Simulation summary

Task: estimate the DFT-r2SCAN result for orthorhombic Sr2MgCrN4 (#59).
Answer: hole eff. mass (b direction) 1.3 mₑ, effective mass of holes in the c direction 2.3 mₑ and m*h,a 3.7 mₑ

Q: What does r2SCAN+rVV10 give for MgF2·2H2O (C2/m)?
A: The hole effective mass at 16° from the c axis is 1.4 mₑ and the m* of holes at 16° from the normal to (100) is 3.2 mₑ.